Computed values

r2SCAN+rVV10 predicts that MnVS4 (P2/m) has an unscreened Drude plasma frequency ħω_p of 1.88 eV, a minimum unscreened plasma energy over polarizations of 0.98 eV, an energy of the lowest-lying plasmon of 7.29 eV, a solar absorptance of an opaque sample of 61 %, a T_vis of a 10 nm film of 37 % and a hyperbolic window width of 0.00 eV.
r2SCAN gives hexagonal hafnium niobium germanide Hf3Nb2Ge3 (P63/mcm) an unscreened Drude plasma frequency ħω_p of 2.84 eV, a minimum unscreened plasma energy over polarizations of 2.17 eV, an energy of the lowest-lying plasmon of 19.35 eV, a solar absorptance of an opaque sample of 46 %, a T_vis of a 10 nm film of 20 % and a hyperbolic window width of 0.00 eV.
r2SCAN gives orthorhombic In-Ga compound InGa2 (Imma) an unscreened Drude plasma frequency ħω_p of 8.11 eV, a minimum unscreened plasma energy over polarizations of 7.90 eV, an energy of the lowest-lying plasmon of 12.60 eV, a −ε1/ε2 at 633 nm of 1.5, a solar absorptance of an opaque sample of 14 % and a T_vis of a 10 nm film of 10 %.
r2SCAN gives YPd2 (Cmcm) an unscreened Drude plasma frequency ħω_p of 4.35 eV, a minimum unscreened plasma energy over polarizations of 4.02 eV, an energy of the lowest-lying plasmon of 10.07 eV, a solar absorptance of an opaque sample of 49 %, a T_vis of a 10 nm film of 28 % and a hyperbolic window width of 0.00 eV.
r2SCAN predicts that tetragonal Cu-Ag-Zn compound CuAg2Zn (P4mm) has an unscreened Drude plasma frequency ħω_p of 8.73 eV, a minimum unscreened plasma energy over polarizations of 8.23 eV, a −ε1/ε2 at 633 nm of 5.2, a solar absorptance of an opaque sample of 14 %, a T_vis of a 10 nm film of 49 % and a hyperbolic window width of 0.00 eV.
r2SCAN predicts that Sc5MgPd4 (P4/mmm) has an unscreened Drude plasma frequency ħω_p of 5.30 eV, a minimum unscreened plasma energy over polarizations of 4.53 eV, an energy of the lowest-lying plasmon of 11.01 eV, a −ε1/ε2 at 633 nm of 0.74, a solar absorptance of an opaque sample of 39 % and a T_vis of a 10 nm film of 53 %.
r2SCAN gives orthorhombic gold antimonide Au3Sb (Pnma) an unscreened Drude plasma frequency ħω_p of 4.42 eV, a minimum unscreened plasma energy over polarizations of 3.45 eV, a −ε1/ε2 at 633 nm of 0.76, a solar absorptance of an opaque sample of 27 %, a T_vis of a 10 nm film of 19 % and a hyperbolic window width of 0.00 eV.
r2SCAN gives monoclinic Ta-Nb-In compound Ta5Nb4In2 (C2/m) an unscreened Drude plasma frequency ħω_p of 3.58 eV, a minimum unscreened plasma energy over polarizations of 2.32 eV, an energy of the lowest-lying plasmon of 20.06 eV, a −ε1/ε2 at 633 nm of 0.07, a solar absorptance of an opaque sample of 39 % and a T_vis of a 10 nm film of 21 %.
r2SCAN predicts that AgZn2Al6 (C2/c) has an unscreened Drude plasma frequency ħω_p of 7.07 eV, a minimum unscreened plasma energy over polarizations of 6.46 eV, an energy of the lowest-lying plasmon of 14.39 eV, a −ε1/ε2 at 633 nm of 1.9, a solar absorptance of an opaque sample of 12 % and a T_vis of a 10 nm film of 10 %.
r2SCAN gives monoclinic yttrium nickel boride Y2Ni5B4 (C2/m) an unscreened Drude plasma frequency ħω_p of 3.09 eV, a minimum unscreened plasma energy over polarizations of 2.58 eV, an energy of the lowest-lying plasmon of 17.44 eV, a −ε1/ε2 at 633 nm of 0.21, a solar absorptance of an opaque sample of 45 % and a T_vis of a 10 nm film of 33 %.
r2SCAN predicts that cubic V-Cr-Co-Ga compound V2CrCo3Ga2 (Pn-3m) has an unscreened Drude plasma frequency ħω_p of 2.18 eV, an energy of the lowest-lying plasmon of 17.10 eV, a solar absorptance of an opaque sample of 44 %, a T_vis of a 10 nm film of 9 % and a mean interband ε″ (800–2500 nm) of 22.
r2SCAN+rVV10 gives Ba2Ag3InBi4 (P-4m2) an unscreened Drude plasma frequency ħω_p of 4.14 eV, a minimum unscreened plasma energy over polarizations of 0.48 eV, an energy of the lowest-lying plasmon of 10.56 eV, a solar absorptance of an opaque sample of 47 %, a T_vis of a 10 nm film of 26 % and a hyperbolic window width of 0.24 eV.
r2SCAN predicts that hexagonal magnesium nickel aluminum germanide Mg3NiAl3Ge2 (P-62m) has an unscreened Drude plasma frequency ħω_p of 4.40 eV, a minimum unscreened plasma energy over polarizations of 3.55 eV, an energy of the lowest-lying plasmon of 15.90 eV, a solar absorptance of an opaque sample of 41 %, a T_vis of a 10 nm film of 12 % and a hyperbolic window width of 0.00 eV.
r2SCAN gives MnRh5Ir2 (I4/mmm) an unscreened Drude plasma frequency ħω_p of 5.62 eV, a minimum unscreened plasma energy over polarizations of 4.65 eV, an energy of the lowest-lying plasmon of 8.93 eV, a −ε1/ε2 at 633 nm of 0.64, a solar absorptance of an opaque sample of 22 % and a T_vis of a 10 nm film of 10 %.
r2SCAN+rVV10 predicts that rhombohedral lanthanum zirconium nitride La4ZrN4 (R-3m) has an unscreened Drude plasma frequency ħω_p of 3.54 eV, a minimum unscreened plasma energy over polarizations of 3.12 eV, an energy of the lowest-lying plasmon of 12.42 eV, a −ε1/ε2 at 633 nm of 0.25, a solar absorptance of an opaque sample of 50 % and a T_vis of a 10 nm film of 73 %.
r2SCAN gives hexagonal cobalt telluride CoTe (P63/mmc) an unscreened Drude plasma frequency ħω_p of 2.08 eV, an energy of the lowest-lying plasmon of 19.70 eV, a solar absorptance of an opaque sample of 48 %, a T_vis of a 10 nm film of 29 % and a mean interband ε″ (800–2500 nm) of 36.
r2SCAN gives tetragonal Hf-Ir-Au compound Hf2Ir2Au (P4/mbm) an unscreened Drude plasma frequency ħω_p of 4.13 eV, a minimum unscreened plasma energy over polarizations of 3.64 eV, an energy of the lowest-lying plasmon of 13.12 eV, a solar absorptance of an opaque sample of 42 %, a T_vis of a 10 nm film of 24 % and a hyperbolic window width of 0.00 eV.
r2SCAN predicts that tetragonal Zr-Ru-Rh compound Zr3RuRh2 (P4/mmm) has an unscreened Drude plasma frequency ħω_p of 5.43 eV, an energy of the lowest-lying plasmon of 11.45 eV, a −ε1/ε2 at 633 nm of 0.10, a solar absorptance of an opaque sample of 42 %, a T_vis of a 10 nm film of 36 % and a hyperbolic window width of 0.00 eV.
r2SCAN gives NiGaSn (F-43m) an unscreened Drude plasma frequency ħω_p of 7.35 eV, an energy of the lowest-lying plasmon of 14.93 eV, a solar absorptance of an opaque sample of 34 %, a T_vis of a 10 nm film of 16 % and a mean interband ε″ (800–2500 nm) of 13.
r2SCAN+rVV10 predicts that tetragonal La-Pd-Bi compound La4Pd3Bi8 (P-4m2) has an unscreened Drude plasma frequency ħω_p of 3.64 eV, a minimum unscreened plasma energy over polarizations of 1.46 eV, an energy of the lowest-lying plasmon of 12.41 eV, a solar absorptance of an opaque sample of 41 %, a T_vis of a 10 nm film of 38 % and a hyperbolic window width of 0.00 eV.
r2SCAN predicts that tetragonal Hf-Pd-Al compound HfPd9Al2 (P4/mmm) has an unscreened Drude plasma frequency ħω_p of 3.81 eV, a minimum unscreened plasma energy over polarizations of 3.16 eV, a solar absorptance of an opaque sample of 41 %, a T_vis of a 10 nm film of 13 %, a hyperbolic window width of 0.00 eV and a mean interband ε″ (800–2500 nm) of 33.
r2SCAN gives Sr4Zn2Ga (R-3m) an unscreened Drude plasma frequency ħω_p of 2.87 eV, a minimum unscreened plasma energy over polarizations of 2.58 eV, an energy of the lowest-lying plasmon of 9.58 eV, a −ε1/ε2 at 633 nm of 0.79, a solar absorptance of an opaque sample of 34 % and a T_vis of a 10 nm film of 43 %.
r2SCAN gives La2NiZn3Ge4 (P-4m2) an unscreened Drude plasma frequency ħω_p of 4.33 eV, a minimum unscreened plasma energy over polarizations of 2.38 eV, an energy of the lowest-lying plasmon of 14.46 eV, a −ε1/ε2 at 633 nm of 0.20, a solar absorptance of an opaque sample of 40 % and a T_vis of a 10 nm film of 23 %.
r2SCAN gives tetragonal Tc-Al compound Tc2Al (I4/mmm) an unscreened Drude plasma frequency ħω_p of 4.95 eV, a minimum unscreened plasma energy over polarizations of 4.37 eV, an energy of the lowest-lying plasmon of 18.86 eV, a solar absorptance of an opaque sample of 45 %, a T_vis of a 10 nm film of 14 % and a hyperbolic window width of 0.00 eV.
r2SCAN+rVV10 gives Y4PTe3 (I4/mmm) an unscreened Drude plasma frequency ħω_p of 4.40 eV, a minimum unscreened plasma energy over polarizations of 2.42 eV, an energy of the lowest-lying plasmon of 1.86 eV, a width of the transparency window above the plasmon of 0.00 eV, a solar absorptance of an opaque sample of 51 % and a T_vis of a 10 nm film of 76 %.
r2SCAN predicts that monoclinic Pd-Pt-Sn compound Pd6Pt2Sn (C2/m) has an unscreened Drude plasma frequency ħω_p of 4.90 eV, a minimum unscreened plasma energy over polarizations of 4.25 eV, a −ε1/ε2 at 633 nm of 0.65, a solar absorptance of an opaque sample of 30 %, a T_vis of a 10 nm film of 23 % and a hyperbolic window width of 0.00 eV.
r2SCAN gives tetragonal Ca8AsP5 (I-4) an unscreened Drude plasma frequency ħω_p of 1.88 eV, an energy of the lowest-lying plasmon of 1.44 eV, a width of the transparency window above the plasmon of 0.00 eV, a solar absorptance of an opaque sample of 70 %, a T_vis of a 10 nm film of 88 % and a hyperbolic window width of 0.00 eV.
r2SCAN predicts that cubic Ta-Mo-Co compound TaMoCo4 (F-43m) has an unscreened Drude plasma frequency ħω_p of 3.33 eV, an energy of the lowest-lying plasmon of 17.65 eV, a −ε1/ε2 at 633 nm of 0.00, a solar absorptance of an opaque sample of 36 %, a T_vis of a 10 nm film of 16 % and a mean interband ε″ (800–2500 nm) of 67.
r2SCAN gives trigonal bismuth palladium tin oxide BiPdSnO6 (P-31c) an unscreened Drude plasma frequency ħω_p of 1.93 eV, a minimum unscreened plasma energy over polarizations of 1.83 eV, an energy of the lowest-lying plasmon of 0.74 eV, a width of the transparency window above the plasmon of 0.00 eV, a solar absorptance of an opaque sample of 74 % and a T_vis of a 10 nm film of 57 %.
r2SCAN gives orthorhombic Zr-Nb-W compound ZrNbW (Imma) an unscreened Drude plasma frequency ħω_p of 4.49 eV, a minimum unscreened plasma energy over polarizations of 4.30 eV, an energy of the lowest-lying plasmon of 9.94 eV, a solar absorptance of an opaque sample of 37 %, a T_vis of a 10 nm film of 12 % and a hyperbolic window width of 0.00 eV.
r2SCAN+rVV10 gives tetragonal Sr-Sn-Bi compound SrSn2Bi (P4/mmm) an unscreened Drude plasma frequency ħω_p of 7.01 eV, a minimum unscreened plasma energy over polarizations of 6.38 eV, an energy of the lowest-lying plasmon of 12.50 eV, a −ε1/ε2 at 633 nm of 1.3, a solar absorptance of an opaque sample of 20 % and a T_vis of a 10 nm film of 22 %.
r2SCAN gives tetragonal Dy-Mn compound DyMn12 (I-4m2) an unscreened Drude plasma frequency ħω_p of 1.24 eV, a minimum unscreened plasma energy over polarizations of 0.86 eV, an energy of the lowest-lying plasmon of 13.32 eV, a solar absorptance of an opaque sample of 47 %, a T_vis of a 10 nm film of 28 % and a hyperbolic window width of 0.00 eV.